Computed values

Compound; Symmetry; Functional; Result
orthorhombic Fe₃Ni; Cmmm; PET-OMat-S (machine-learned potential); "volume of the unit cell (8 atoms) 91.26 Å³; volume per atom 11.41 Å³"
Cd2Sn2PSb3; C2; HSE06; "volume of the unit cell 515.9 Å³; number of formula units Z 2"
tetragonal Ti₂H₃; P4̄m2; PBEsol; volume of the unit cell (Z = 1) 40.60 Å³
monoclinic TiCO₃; C2/m; r²SCAN+U+rVV10; "volume of the unit cell (Z = 8) 553.6 Å³; volume per atom 13.84 Å³"
stillwellite-type SrBPO₅; -; PBEsol; "volume of the unit cell 278.4 Å³; number of formula units Z 3; volume per atom 11.60 Å³"
CuPd2; I4/mmm; r²SCAN; volume of the unit cell (Z = 2) 83.25 Å³
cubic ScHfPdAu; F4̄3m; r²SCAN; "volume of the unit cell 299.5 Å³; number of formula units Z 4; volume per atom 18.72 Å³"
RbEuAsSe3; P21/c; r²SCAN+rVV10; volume of the unit cell (Z = 4) 702.2 Å³
MgO; Fm-3m; PET-OMat-S (machine-learned potential); volume of the unit cell (Z = 4) 77.11 Å³
orthorhombic Cu₂CrSiSe₄; Pmn2₁; PBEsol; "volume of the unit cell 334.8 Å³; number of atoms in the cell 16; volume per atom 20.92 Å³"
Ag2ZnGeTe4; I-4; r²SCAN; "volume of the unit cell 487.9 Å³; number of atoms in the cell 16; volume per atom 30.49 Å³"
hexagonal TlRh₂SbO₆; P6₃/m; r²SCAN+rVV10; volume of the unit cell (Z = 2) 319.4 Å³
α-Y₂Si₂O₇; -; r²SCAN; "volume of the unit cell 524.0 Å³; number of formula units Z 4"
orthorhombic Cs₂LiAgBr₂Cl₂; Pmm2; r²SCAN+D3(BJ); "volume of the unit cell (Z = 1) 253.8 Å³; volume per atom 31.72 Å³"
rhombohedral Sc₆NpO₁₂; R3̄; r²SCAN; volume of the unit cell (hexagonal axes, 57 atoms) 673.7 Å³
hexagonal ZrAuZn; P6₃/mmc; r²SCAN+SOC; volume of the unit cell (6 atoms) 104.8 Å³
Sc5N4; R-3m; r²SCAN; volume of the unit cell (hexagonal axes, Z = 3) 348.8 Å³
orthorhombic Ba₃Pt₂Zn₃; Cmcm; r²SCAN; "volume of the unit cell (32 atoms) 905.3 Å³; volume per atom 28.29 Å³"
monoclinic V₂S₅; C2/m; r²SCAN; volume of the unit cell (Z = 2) 275.5 Å³
As4Se4; P21/c; HSE06+D3; "volume of the unit cell 781.4 Å³; number of formula units Z 4; volume per atom 24.42 Å³"
monoclinic NH₄Na₂I₃; Cm; r²SCAN+rVV10; volume of the unit cell (Z = 2) 449.4 Å³
hexagonal Ba₂Ir; P6₃mc; HSE06; "volume of the unit cell 268.5 Å³; number of atoms in the cell 6"
AgScMoO5; Cmce; r²SCAN; volume of the unit cell (64 atoms) 1088 Å³
monoclinic La₆P₄TeSe; C2/m; PET-OMat-S (machine-learned potential); "volume of the unit cell 690.4 Å³; number of formula units Z 2"